First-principles data

r2SCAN+SOC run on calcium dialuminate (space group C2/c, No. 15) finished: valence spin splitting = 0.00 meV, valence spin splitting coefficient α = 0.00 eV Å, conduction spin splitting = 0.00 meV, conduction spin splitting coefficient α = 0.00 eV Å
r2SCAN+SOC run on BaSeF (space group C2/m) finished: valence spin splitting = 0.00 meV, valence spin splitting coefficient α = 0.00 eV Å, conduction spin splitting = 0.00 meV, conduction spin splitting coefficient α = 0.00 eV Å
r2SCAN+SOC run on Na₄PbGe₂S₆ (space group C2, No. 5) finished: valence spin splitting = 2 meV, conduction spin splitting = 420 meV
r2SCAN+SOC run on C17H14N2O4 (space group P-1) finished: valence spin splitting = 0.00 meV, valence spin splitting coefficient α = 0.00 eV Å, conduction spin splitting = 0.00 meV, conduction spin splitting coefficient α = 0.00 eV Å
r2SCAN+SOC run on SrCCl (space group C2/m, No. 12) finished: valence spin splitting = 0.00 meV, valence spin splitting coefficient α = 0.00 eV Å, conduction spin splitting = 0.00 meV, conduction spin splitting coefficient α = 0.00 eV Å
r2SCAN+SOC run on C₇H₂NBr₃ (space group P2₁/m, No. 11) finished: valence spin splitting = 0.00 meV, valence spin splitting coefficient α = 0.00 eV Å, conduction spin splitting = 0.00 meV, conduction spin splitting coefficient α = 0.00 eV Å
r2SCAN+SOC run on K₂CuBr₃ (space group Pnma, No. 62) finished: valence spin splitting = 0.00 meV, valence spin splitting coefficient α = 0.00 eV Å, conduction spin splitting = 0.00 meV, conduction spin splitting coefficient α = 0.00 eV Å
r2SCAN+SOC run on CsNbB₂O₆ (space group Pmn2₁, No. 31) finished: valence spin splitting = 0.00 meV, conduction spin splitting = 0.00 meV, conduction spin splitting coefficient α = 0.09 eV Å
r2SCAN+SOC run on C₂H₁₈N₈O₈P₂ (space group P1̄, No. 2) finished: valence spin splitting = 0.00 meV, valence spin splitting coefficient α = 0.00 eV Å, conduction spin splitting = 0.00 meV, conduction spin splitting coefficient α = 0.00 eV Å
r2SCAN+SOC run on Ta₃Sb(PO₄)₆ (space group R3, No. 146) finished: valence spin splitting = 0.00 meV, conduction spin splitting = 0.00 meV, conduction spin splitting coefficient α = 0.05 eV Å
r2SCAN+SOC run on SrCaAg₂Cl₆ (space group R3, No. 146) finished: valence spin splitting = 0.00 meV, valence spin splitting coefficient α = 0.07 eV Å, conduction spin splitting = 0.00 meV
r2SCAN+SOC run on TlPaS₃ (space group R3̄, No. 148) finished: valence spin splitting = 0.00 meV, valence spin splitting coefficient α = 0.00 eV Å, conduction spin splitting = 0.00 meV, conduction spin splitting coefficient α = 0.00 eV Å
r2SCAN+SOC run on Ca2H3I (space group P-3m1) finished: valence spin splitting = 0.00 meV, valence spin splitting coefficient α = 0.00 eV Å, conduction spin splitting = 0.00 meV, conduction spin splitting coefficient α = 0.00 eV Å
r2SCAN+SOC run on C₆H₁₈B₃Cl₆N₃Si₃ (space group R3c, No. 161) finished: valence spin splitting = 0.00 meV, conduction spin splitting = 0.00 meV
r2SCAN+SOC run on Cs₄PbO₄ (space group P2₁/c, No. 14) finished: valence spin splitting = 0.00 meV, valence spin splitting coefficient α = 0.00 eV Å, conduction spin splitting = 0.00 meV, conduction spin splitting coefficient α = 0.00 eV Å
r2SCAN+SOC run on C₁₁H₁₇NO₉Zn (space group P1, No. 1) finished: valence spin splitting = 0.00 meV, conduction spin splitting = 0.00 meV
r2SCAN+SOC run on Na₂HPO₃·5H₂O (space group Pmn2₁, No. 31) finished: valence spin splitting = 0.00 meV, conduction spin splitting = 0.00 meV
r2SCAN+SOC run on triclinic niobium trisulfide finished: valence spin splitting = 0.00 meV, valence spin splitting coefficient α = 0.00 eV Å, conduction spin splitting = 0.00 meV, conduction spin splitting coefficient α = 0.00 eV Å
r2SCAN+SOC run on RbPSe₂S (space group Immm, No. 71) finished: valence spin splitting = 0.00 meV, valence spin splitting coefficient α = 0.00 eV Å, conduction spin splitting = 0.00 meV, conduction spin splitting coefficient α = 0.00 eV Å
r2SCAN+SOC run on Ba₂HfF₈ (space group Pnma, No. 62) finished: valence spin splitting = 0.00 meV, valence spin splitting coefficient α = 0.00 eV Å, conduction spin splitting = 0.00 meV, conduction spin splitting coefficient α = 0.00 eV Å
r2SCAN+SOC run on Tl₄Mg₃Cl₁₀ (space group I4/mmm, No. 139) finished: valence spin splitting = 0.00 meV, valence spin splitting coefficient α = 0.00 eV Å, conduction spin splitting = 0.00 meV, conduction spin splitting coefficient α = 0.00 eV Å
r2SCAN+SOC run on Cs₂NaBi (space group Cmcm, No. 63) finished: valence spin splitting = 0.00 meV, valence spin splitting coefficient α = 0.00 eV Å, conduction spin splitting = 0.00 meV, conduction spin splitting coefficient α = 0.00 eV Å
r2SCAN+SOC run on calcium zirconate (space group R3̄c, No. 167) finished: valence spin splitting = 0.00 meV, valence spin splitting coefficient α = 0.00 eV Å, conduction spin splitting = 0.00 meV, conduction spin splitting coefficient α = 0.00 eV Å
r2SCAN+SOC run on BiHgO₂Br (space group P2₁/m, No. 11) finished: valence spin splitting = 0.00 meV, valence spin splitting coefficient α = 0.00 eV Å, conduction spin splitting = 0.00 meV, conduction spin splitting coefficient α = 0.00 eV Å